Simulation summary

Task: estimate the r2SCAN+SOC result for C2H18N18 in P-1.
Answer: valence spin splitting 0.00 meV, valence spin splitting coefficient α 0.00 eV Å, conduction spin splitting 0.00 meV and conduction spin splitting coefficient α 0.00 eV Å

Q: What does PBEsol give for NaFeCr2O8 in C2/m?
A: The net magnetic moment is 0.42 μB per atom.

Q: What does r2SCAN with HSE06 band edges give for an O interstitial (O_i) in Sr4Nb2O9 in P63/m (at the allowed chemical potentials that minimize its formation energy) (remark: further charges may be stable)?
A: The formation energy with Fermi level at valence band top (charge 0) is 1.22 eV, the formation energy with Fermi level at valence band top (charge -1) is 3.62 eV and the formation energy with Fermi level at valence band top (charge -2) is 6.32 eV.

Task: estimate the PBEsol result for NaCuGa2Te4 in I-42m.
Answer: formation energy -0.30 eV per atom

Task: estimate the r²SCAN result for Nb2MnCo9 in P4/mmm.
Answer: quadrupole coupling size (Mn) 5.14 MHz and highest NQR line (Mn) 1.54 MHz

Task: estimate the optB86b-vdW result for Ba2Cl3Br in P-3m1.
Answer: mean electron effective mass 0.45 electron masses

Q: What does r²SCAN give for NbCrB2 in Amm2?
A: The net magnetic moment is 0.00 μB per atom.

Task: estimate the HSE06 result for SrGaSi in I41md.
Answer: density of states within about 0.4 eV of the Fermi level 0.344 states/eV per atom

Task: estimate the HSE06+D3 result for ScClF2 in Cmcm.
Answer: calculated least direct gap 5.66 eV

Task: estimate the r2SCAN+rVV10 result for the LiH(110) surface in F-43m.
Answer: surface energy 0.57 J/m²

Task: estimate the r²SCAN result for Ac3MgAlS7 in P63.
Answer: nearest neighbours (Al–S) 2.22 Å, nearest neighbours (Mg–S) 2.61 Å and nearest neighbours (Ac–S) 2.97 Å

Task: estimate the r²SCAN result for F diffusing interstitially in ordered ferroelectric HfZrO4 (q = -1) (remark: this method missed its lab check).
Answer: migration barrier (along [0 0 1]) 0.81 eV

Q: What does r²SCAN give for the antiperovskite Fe3NiN(110) surface (FeNiN-terminated, with 2 Fe beneath)?
A: The work function is 4.28 eV.

Q: What does r²SCAN give for Mg2InB2 in R-3m (spin-orbit: if heavy)?
A: The phonon-limited resistivity at 300 K along the best direction is 6.92 μΩ cm, the ratio of the highest to the lowest resistivity by direction is 3.07, the phonon-limited resistivity at 77 K by Ziman's formula in r2SCAN, with any correction for spin-orbit coupling is 1.56 μΩ cm, the rise of the phonon-limited resistivity with temperature at 300 K in r2SCAN, with any correction for spin-orbit coupling is 0.392 % per K, the Drude lifetime of the electrons at 300 K in r2SCAN, with any correction for spin-orbit coupling is 11.2 fs and the plasma energy in r2SCAN, with any correction for spin-orbit coupling is 7.01 eV.

Q: What does LAK give for θ-CuAl2 in I4/mcm?
A: The formation energy is -0.12 eV per atom.
Experiment gives CuAl2 (I4/mcm) a formation enthalpy of -9.75 kcal/mol (298 K).

Q: What does HSE06 give for TaWNiCu in Pmmm?
A: The lowest optical phonon at the zone centre (negative if imaginary) is 83.19 cm⁻¹.

Q: What does r²SCAN give for Ca3Ag2Ge4 in C2/m?
A: The volume is 22.7 Å³ per atom.

Task: estimate the r2SCAN with HSE06 band edges result for S on F's site in LiAsF6 in R-3 (remark: further charges may be stable).
Answer: zero phonon line (hole capture at charge -1) 6.07 eV, relaxation energy (hole capture at charge -1) 1.37 eV, mean phonon energy (hole capture at charge -1) 59 meV, lower bound on the Huang Rhys factor (hole capture at charge -1) 23.4, classical barrier to nonradiative capture (hole capture at charge -1) 4.02 eV and emission peak if radiative (hole capture at charge -1) 4.70 eV

Q: What does r²SCAN give for Si→P substitution at the TiSi(010)/Si(110) junction interface (sheet concentration of 1.59×10¹⁴ atoms/cm²) (remark: an idealized interface; this method failed its lab check)?
A: The electron barrier is 0.27 eV and the hole barrier is 0.51 eV.

Task: estimate the r2SCAN+rVV10 and r2SCAN result for MgBe2Te3 in Cc.
Answer: elastic constant (C46) -7.8 GPa

Task: estimate the r²SCAN result for Fe3Pt4Ag in P4/mmm.
Answer: permittivity at 633 nm (ε1) -1.3 and permittivity at 633 nm (ε2) 26

Task: estimate the PET-MAD-S 1.6 (machine-learned potential) result for MgTiZn2 in Fm-3m.
Answer: longitudinal speed of sound in a polycrystal 4.876 km/s, transverse speed of sound in a polycrystal 2.623 km/s and elastic Debye temperature 346.4 K

Task: estimate the r²SCAN result for Hf2CoIr in Fm-3m.
Answer: absorption of a small sphere in water (400 to 700 nm) 12 μm²/μm³ and absorption of a small sphere in water (700 to 1350 nm) 5.4 μm²/μm³

Q: What does r²SCAN give for LaIr in Cmcm?
A: The volume is 24.0 Å³ per atom.

Task: estimate the r2SCAN+rVV10 result for P21/m ZrSe3(001) on F-43m SiGe(110).
Answer: work of separation 0.561 J/m², shortest distance across 2.41 Å and interface dipole 0.285 eV

Q: What does r²SCAN give for Rb2RuCl5Br in I4mm?
A: The formation energy is -1.47 eV per atom.

Q: What does r2SCAN+rVV10 give for Ba2NiZrS5 in Cmc21 (absolute temperature 600 K)?
A: The median speed (heat carriers along the worst direction) is 1.6 km/s and the median lifetime (heat carriers along the worst direction) is 8.2 ps.

Task: estimate the evGW0 from r2SCAN result for Ag2SiO3 in P212121.
Answer: least direct gap by evGW0 2.61 eV

Q: What does r²SCAN give for BaPb2F6 in C2/m?
A: The electron mass (along b) is 0.57 m_e, the electron mass (at 10° from a) is 1.5 m_e and the electron mass (at 10° from the normal to the ab plane) is 3.5 m_e.

Task: estimate the PET-OMAD-S (machine-learned potential) result for RbLiGa2S4 in I-4 (+3% biaxial strain in the (100) plane).
Answer: lowest optical phonon at the zone centre (negative if imaginary) 20.98 cm⁻¹

Q: What does r2SCAN+rVV10 give for the LiSi2N3(110) surface in Cmc21?
A: The surface ionization energy is 5.71 eV.

Task: estimate the r2SCAN+rVV10 result for La6OsPt2Cl3 in C2/m.
Answer: permittivity at 633 nm (ε1) 2.1 and permittivity at 633 nm (ε2) 5.6